DFT results

Q: What does DFT-PBE give for Ga2AlAs2Sb [I-4m2]?
A: The volume of the unit cell (Z = 2) is 308.7 Å³.

Q: What does DFT-PBEsol give for La2YScO6 [#38]?
A: The cell volume V (Z = 2) is 294.6 Å³ and the volume per atom is 14.73 Å³.

Task: estimate the DFT-PBEsol result for CsKCa2Sb2 [#99].
Answer: conventional cell volume 239.8 Å³ and number of formula units Z 1

Q: What does DFT-PBE give for Cr4AlC3 [#194]?
A: The volume of the conventional unit cell is 159.8 Å³ and the number of atoms in the cell is 16.

Q: What does MACE-MPA-0 (machine-learned potential) give for Pd7Al3 [C2/m]?
A: The unit-cell volume is 297.4 Å³ and the number of atoms in the cell is 20.

Task: estimate the DFT-PBE result for Zr3ScN [#63].
Answer: volume of the conventional unit cell 386.6 Å³, number of formula units Z 4 and volume per atom 19.33 Å³

Q: What does MACE-MPA-0 (machine-learned potential) give for CaPtPb2O6 [Cmmm]?
A: The conventional cell volume is 297.7 Å³, the number of atoms in the cell is 20 and the volume per atom is 14.88 Å³.

Task: estimate the DFT (LDA) result for KRbTlI3 [#15].
Answer: unit cell volume (24 atoms) 994.5 Å³

Task: estimate the DFT-PBEsol result for PbHgS2 [#166].
Answer: cell volume (hexagonal axes) 273.9 Å³ and number of formula units Z 3

Task: estimate the rev-vdW-DF2 result for SnSeTe [#11].
Answer: volume of the unit cell (Z = 2) 180.9 Å³ and volume per atom 30.15 Å³

Task: estimate the AM05 result for MnP-type cobalt monophosphide.
Answer: unit-cell volume 87.68 Å³ and number of formula units Z 4

Q: What does MACE-MPA-0 (machine-learned potential) give for Li2Ta2O3Te3 [#146]?
A: The cell volume (hexagonal axes, Z = 3) is 592.0 Å³.

Task: estimate the DFT-r2SCAN result for MoCu2Al [#194].
Answer: cell volume 109.8 Å³ and number of formula units Z 2

Task: estimate the MACE-MPA-0 (machine-learned potential) result for RbGdS2 [#194].
Answer: cell volume 228.2 Å³ and number of atoms in the cell 8

Q: What does DFT-r2SCAN give for Ir3Cu5 [P4/nmm]?
A: The unit cell volume is 1005 Å³, the number of formula units Z is 10 and the volume per atom is 12.56 Å³.

Task: estimate the DFT-PBE result for YAu4In [#216].
Answer: conventional cell volume 497.5 Å³ and number of atoms in the cell 24

Task: estimate the rVV10 result for ordered BBr0.5I2.5 [#6].
Answer: unit cell volume (8 atoms) 290.1 Å³

Q: What does DFT-r2SCAN give for Ba4Bi7Sb [#10]?
A: The cell volume is 434.9 Å³ and the number of formula units Z is 1.

Q: What does PET-OMat-S (machine-learned potential) give for Ni2MnIn [#225]?
A: The unit-cell volume is 220.5 Å³ and the number of formula units Z is 4.

Task: estimate the HISS result for Sr3CaSiGeO8 [#5].
Answer: unit cell volume 417.5 Å³, number of formula units Z 2 and volume per atom 14.91 Å³

Q: What does OFR2 give for CoPdCu2N [#123]?
A: The unit cell volume is 55.39 Å³ and the number of atoms in the cell is 5.

Task: estimate the DFT-r2SCAN result for Cs2Li5Zn2Cl11 [#146].
Answer: unit cell volume (hexagonal axes, Z = 3) 1615 Å³ and volume per atom 26.92 Å³

Q: What does DFT-r2SCAN give for Fe3Pt [#194]?
A: The unit-cell volume (Z = 2) is 106.0 Å³.

Task: estimate the r2SCAN+rVV10 result for hexagonal perovskite barium nickelate.
Answer: cell volume 130.0 Å³, number of atoms in the cell 10 and volume per atom 13.00 Å³